Simulation summary

r2SCAN gives ErGa2 on Ga2AsSb(110) an interface energy of 0.59 J m⁻².

r2SCAN gives ScNi2 in contact with ZnO(000-1) an interface energy of -2.75 J m⁻².

r2SCAN predicts that IrSi in contact with CdTe(001) has an interface energy of 1.30 J m⁻².

r2SCAN predicts that Nb in contact with GaN(10-10) has an interface energy of 0.74 J m⁻².

r2SCAN gives ScIr on 4H-SiC(0001) an interface energy of 1.73 J m⁻².

r2SCAN gives MgPd in contact with GaN(0001) an interface energy of 1.47 J m⁻².

r2SCAN gives Ta3Sb on 3C-SiC(110) an interface energy of 1.79 J m⁻².

r2SCAN gives Tb on CdS(0001) an interface energy of -4.65 J m⁻².

r2SCAN gives V on AlP(110) an interface energy of 0.29 J m⁻².

r2SCAN predicts that Rh2Si in contact with 4H-SiC(0001) has an interface energy of 1.32 J m⁻².

r2SCAN gives Tl on AlSb(110) an interface energy of 0.58 J m⁻².

r2SCAN predicts that Eu on AlGaSb2(110) has an interface energy of -2.46 J m⁻².

r2SCAN predicts that SrSi in contact with Si(110), with Te segregation has an interface energy of 0.12 J m⁻².

r2SCAN gives TiZn3 in contact with GaN(10-10) an interface energy of 1.14 J m⁻².

r2SCAN gives Ni3B in contact with InP(001) an interface energy of 0.60 J m⁻².

r2SCAN gives V in contact with AlAs(110) an interface energy of 0.62 J m⁻².

r2SCAN gives Pd5In3 in contact with AlN(000-1) an interface energy of 2.14 J m⁻².

r2SCAN predicts that RuSb on Ge(110) has an interface energy of 0.44 J m⁻².

r2SCAN predicts that LaGa2 on GaP(001) has an interface energy of 0.17 J m⁻².

r2SCAN gives Y5Si3 in contact with Si(001), with C segregation an interface energy of 0.29 J m⁻².

r2SCAN predicts that TiN in contact with Ga2AsSb(001) has an interface energy of 1.28 J m⁻².

r2SCAN predicts that TaNi2Ga in contact with 4H-SiC(0001) has an interface energy of 1.60 J m⁻².

r2SCAN predicts that ErAs in contact with AlGaN2(000-1) has an interface energy of 1.89 J m⁻².

r2SCAN predicts that TiCu2Al in contact with BAs(110) has an interface energy of 1.23 J m⁻².

r2SCAN predicts that Tl in contact with InGaAs2(001) has an interface energy of 0.71 J m⁻².

r2SCAN predicts that Mo2C in contact with Ga2AsP(001) has an interface energy of 1.79 J m⁻².